DFT results

formula	symmetry	system	method	remark	result
Co8GeSi3	Pm-3m	-	DFT (PBEsol)	-	density of states within about 0.4 eV of the Fermi level 1.481 states/eV per atom; highest zone-centre vibration of the computed cell 432.9 cm⁻¹; energy of mixing from Co2Si and Co2Ge in the Fm-3m structure 0.815 meV/atom
Au2CaIn2	P-1	In-site Tl (Tl_In) (5-fold site), 1 in 12	r2SCAN meta-GGA	-	density of states within about 0.4 eV of the Fermi level 0.300 states/eV per atom
CoF6Rb2	Fm-3m	-	DFT (PBEsol)	-	density of states within about 0.4 eV of the Fermi level 0.478 states/eV per atom; spin polarisation near the Fermi level -94.36 %; largest spin moment on one atom 0.801 μB
HfNi4Si2	P42/mnm	neutral Ni-on-Si antisite, 28-atom cell	DFT (PBEsol)	-	density of states within about 0.4 eV of the Fermi level 0.759 states/eV per atom
As3Ga6InN4	R3m	-0.5% biaxial strain in the (0001) plane	HSE06 hybrid DFT	-	density of states within about 0.4 eV of the Fermi level 0.073 states/eV per atom; energy relative to the unstrained cell 0.578 meV/atom; mean in-plane stress, positive in tension -1.110 GPa
Co3Cr2FeTa6	Immm	-	HSE06 hybrid DFT	-	density of states within about 0.4 eV of the Fermi level 0.460 states/eV per atom; spin polarisation near the Fermi level 55.06 %; largest spin moment on one atom 2.152 μB
B6Nb5	Cmmm	+0.5% biaxial strain in the (001) plane	DFT (PBEsol)	-	density of states within about 0.4 eV of the Fermi level 0.284 states/eV per atom; energy relative to the unstrained cell 0.907 meV/atom; mean in-plane stress, positive in tension 2.877 GPa
HfIrNiZr	F-43m	-	r2SCAN+rVV10	-	density of states within about 0.4 eV of the Fermi level 0.810 states/eV per atom
MoSi2-type PdTi2	-	-	r2SCAN+D3(BJ)-ATM	-	density of states within about 0.4 eV of the Fermi level 0.678 states/eV per atom
Ge2Pt	P-1	neutral antisite Pt on the Ge sublattice (Pt_Ge) (site 1 of 2), 36-atom cell	r2SCAN meta-GGA	-	density of states within about 0.4 eV of the Fermi level 0.381 states/eV per atom
ScMnFe2C	P4/mmm	Si substituting for C, 1 in 8	HSE06 hybrid DFT	-	density of states within about 0.4 eV of the Fermi level 0.320 states/eV per atom; spin polarisation near the Fermi level -30.31 %; net spin moment of the cell 36.82 μB; largest spin moment on one atom 3.657 μB
MoV11	Immm	-	r2SCAN+SOC	-	density of states within about 0.4 eV of the Fermi level 1.479 states/eV per atom
rhombohedral Sb	R-3m	Hf substituting for Sb, 1 in 54	rev-vdW-DF2	doubtful	density of states within about 0.4 eV of the Fermi level 0.279 states/eV per atom
TiMoSiC3	P3m1	neutral Mo vacancy (site 2 of 2), 48-atom cell	r2SCAN meta-GGA	-	density of states within about 0.4 eV of the Fermi level 0.260 states/eV per atom
GeLiPdSc	P4222	-	DFT-LDA	-	density of states within about 0.4 eV of the Fermi level 0.536 states/eV per atom
HfTiMo2N2	Pm	neutral Ti-on-Hf antisite, 24-atom cell	HSE06 hybrid DFT	-	density of states within about 0.4 eV of the Fermi level 0.355 states/eV per atom
AgCuScY	P4mm	Cu-site Li (Li_Cu), 1 in 8	r2SCAN meta-GGA	-	density of states within about 0.4 eV of the Fermi level 0.741 states/eV per atom
Sr2Au	P-3m1	-	DFT (PBEsol)	-	density of states within about 0.4 eV of the Fermi level 0.742 states/eV per atom; highest zone-centre vibration of the computed cell 114.2 cm⁻¹
NbRuTa2	P4/mmm	-	DFT (PBEsol)	-	density of states within about 0.4 eV of the Fermi level 0.556 states/eV per atom
Ta2WVS8	P-6m2	-	DFT (PBEsol)	doubtful	density of states within about 0.4 eV of the Fermi level 0.449 states/eV per atom
Y8CN3	R-3m	Ta substituting for Y (next to 3 N), 1 in 32	DFT (PBEsol)	-	density of states within about 0.4 eV of the Fermi level 0.802 states/eV per atom
GaTi3	Pm-3n	neutral antisite Ga on the Ti sublattice (Ga_Ti), 32-atom cell	r2SCAN meta-GGA	-	density of states within about 0.4 eV of the Fermi level 1.172 states/eV per atom
Ti2Ag	Fmmm	-	DFT-LDA	-	density of states within about 0.4 eV of the Fermi level 0.824 states/eV per atom
N2Ni3Si4Sr2Zn	C222	-	rVV10	-	density of states within about 0.4 eV of the Fermi level 0.352 states/eV per atom
Mn8CoNi3Al4	P-43m	-	r2SCAN meta-GGA	doubtful: the cells may be in different spin or electronic states, so their differences needn't come from the stated change	density of states within about 0.4 eV of the Fermi level 0.834 states/eV per atom; spin polarisation near the Fermi level -52.04 %; largest spin moment on one atom 3.463 μB
FeAl3Si2	Pbcn	Zn substituting for Fe, 25% Zn	optB86b-vdW	-	density of states within about 0.4 eV of the Fermi level 0.295 states/eV per atom
HfTiWAl2Ga	Cm	1 + 1 superlattice	HSE06 hybrid DFT	-	density of states within about 0.4 eV of the Fermi level 0.447 states/eV per atom
Fe2Co4AlGa	P4/mmm	1 + 1 superlattice	DFT (PBEsol)	-	density of states within about 0.4 eV of the Fermi level 0.499 states/eV per atom; spin polarisation near the Fermi level -13.69 %; largest spin moment on one atom 2.728 μB
CSnY3	Pm-3m	Sn-site Cd (Cd_Sn), 1 in 8	DFT (PBEsol)	-	density of states within about 0.4 eV of the Fermi level 0.388 states/eV per atom
HfTiAg2	P4mm	1 + 1 superlattice	SCAN	doubtful: the average over energy may be far from the value at the Fermi level itself, and can even change the other way	density of states within about 0.4 eV of the Fermi level 0.489 states/eV per atom
Al3Lu9O2S	P-3m1	-	HSE06 hybrid DFT	-	density of states within about 0.4 eV of the Fermi level 0.600 states/eV per atom; shear modulus (Hill average) 34.80 GPa; Young's modulus (Hill average) 91.69 GPa; elastic constant C11 128.3 GPa; elastic constant C12 60.03 GPa; elastic constant C13 62.40 GPa
La6SnPbO4	Cmmm	-	r2SCAN meta-GGA	-	density of states within about 0.4 eV of the Fermi level 0.408 states/eV per atom; highest zone-centre vibration of the computed cell 370.4 cm⁻¹